First-principles data

[r2SCAN] ordered RuSb0.5As1.5 in Pm, monoclinic (remark: signs depend on the cell's orientation): electrons' part of the Pockels coefficient (r11) = -0.88 pm/V, electrons' part of the Pockels coefficient (r23) = -0.35 pm/V, electrons' part of the Pockels coefficient (r13) = -0.30 pm/V, electrons' part of the Pockels coefficient (r53) = 0.24 pm/V, electrons' part of the Pockels coefficient (r33) = -0.16 pm/V, electrons' part of the Pockels coefficient (r51) = -0.27 pm/V
[r2SCAN] ZnNi4 in R-3m, rhombohedral: states at the Fermi level per eV per atom of its element (Ni 3d) = 1.14, states at the Fermi level per eV per atom of its element (Zn 3d) = 0.009